## K3CeSb2O6 (P-3m1)
HSE06 hybrid DFT results
calculated band gap: 2.30 eV

## BiCuTeO6 (P2/c)
HSE06 hybrid DFT results
calculated band gap: 1.86 eV